Crystal; Symmetry; Theory; Resistivity times mean free path along worst axis [×10⁻¹⁶ Ω m²]
NiPtS4 (nickel platinum sulfide); C2/m, monoclinic; r2SCAN+rVV10; 91.8
Zr-In-Al compound ZrInAl; I41/amd, tetragonal; DFT (r2SCAN); 35.9